Computed values

- AuPSe<sub>4</sub> (space group P-1): DFT-LDA V/N 26.3 Å^3/atom
- Ca<sub>3</sub>CuAg (space group P2<sub>1</sub>/m): r²SCAN V/N 27.9 Å^3/atom